{"compound": "tetragonal TaPtZn2", "space_group": "P4mm, #99", "method": "HSE06", "cell volume V [Å³]": 60.89, "number of atoms in the cell": 4}